Simulation summary

KMoOCl4 (P21/c) by r²SCAN+U+rVV10 → mean Bader basin volume (K) 21.2 Å³, mean Bader basin volume (Mo) 11.7 Å³, mean Bader basin volume (O) 17.6 Å³, mean Bader basin volume (Cl) 29.4 Å³
Ru₂CaC₂ (I4/mmm, #139) by DFT (r2SCAN) → mean Bader basin volume (Ca) 13.8 Å³, mean Bader basin volume (Ru) 15.7 Å³, mean Bader basin volume (C) 13.0 Å³
Mo₃W₂V (Cmmm, #65) by DFT (r2SCAN) → mean Bader basin volume (V) 10.4 Å³, mean Bader basin volume (W) 17.3 Å³, mean Bader basin volume (Mo) 15.6 Å³
ZnCu₂NiLa (Imm2, #44) by DFT (r2SCAN) → mean Bader basin volume (La) 21.3 Å³, mean Bader basin volume (Ni) 16.2 Å³, mean Bader basin volume (Cu) 15.9 Å³, mean Bader basin volume (Zn) 15.4 Å³
Zn₆Pd₄Sr (P-6m2, #187) by DFT (r2SCAN) → mean Bader basin volume (Sr) 18.3 Å³, mean Bader basin volume (Pd) 20.4 Å³, mean Bader basin volume (Zn) 14.4 Å³
C₇H₆N₄Zn (C2/c, #15) by r²SCAN+rVV10 → mean Bader basin volume (Zn) 12.0 Å³, mean Bader basin volume (C) 10.5 Å³, mean Bader basin volume (N) 13.0 Å³, mean Bader basin volume (H) 7.1 Å³
RhCeGe₃ (I4mm, #107) by DFT (r2SCAN) → mean Bader basin volume (Ce) 21.1 Å³, mean Bader basin volume (Rh) 20.2 Å³, mean Bader basin volume (Ge) 18.7 Å³
ZnHgO₂ (R-3m, #166) by DFT (r2SCAN) → mean Bader basin volume (Hg) 20.3 Å³, mean Bader basin volume (Zn) 9.0 Å³, mean Bader basin volume (O) 12.3 Å³